HfZrSnSe6 (P312) by PET-OMat-S+D3(BJ) (machine-learned potential) => lowest optical phonon at the zone centre (negative if imaginary) 40.92 cm⁻¹
MnPd5Si (P4/mmm), under biaxial strain of +1.2% in the (001) plane by PBEsol => volume 15 Å³ per atom
Rb2OsCl4F2 (I4/mmm) by r2SCAN+rVV10 => energy above hull 7 meV/atom, cohesive energy 3.78 eV/atom, density 4.08 g/cm³, formation energy with spin-orbit coupling -1.854 eV/atom
theta-Al2O3, Hf dopant on an Al site by HSE06 => net spin moment (charge +1) 0 μB, net spin moment (charge 0) 1 μB, net spin moment (charge -1) 0 μB
Sr4GaNbO8 (P21/c) by r2SCAN => quadrupole coupling size (Nb) 19.3 MHz, highest NQR line (Nb) 3.11 MHz
VRuB2 (Pmc2_1) by r2SCAN => mean Bader charge (V) 1.28 e, mean Bader charge (Ru) -0.10 e, mean Bader charge (B) -0.59 e
LaYMg (Cmcm) by r2SCAN => permittivity at 633 nm (ε1) -7.3, permittivity at 633 nm (ε2) 21
ScSnH (P-6m2) by r2SCAN => interband ε2 (0.5 eV) 0.00, interband ε2 (0.75 eV) 1.0, interband ε2 (1 eV) 7.0, interband ε2 (1.25 eV) 14, interband ε2 (1.5 eV) 12, interband ε2 (2 eV) 17
HfTaNb (P3m1), vanadium dopant on a Nb site, site fraction 1/9 by r2SCAN+D3(BJ)-ATM+SOC (remark: doubtful: it includes the strain energy of another functional's geometry) => substitution energy 0.3 eV
KHfPS5 (C2/m) by r2SCAN+rVV10 shifted to the HSE06 gap => refractive index at 589 nm (at 8° from c) 2.23, refractive index at 589 nm (nearly perpendicular to the bc plane) 2.35, refractive index at 589 nm (along b) 2.42
alpha-Ti (P6_3/mmc), dilute Hf solute by r2SCAN (remark: it replaces Ti) => heat of solution from its element 0.15 eV, heat of solution at saturation 0.20 eV, change of volume 5.2 Å³ per solute atom, strongest binding with a neighbouring vacancy 0.09 eV
Mn2Co3NiAu2N (Fmm2), under biaxial strain of -2.25% in the (001) plane by MACE-MPA-0 (machine-learned potential) => volume 12 Å³ per atom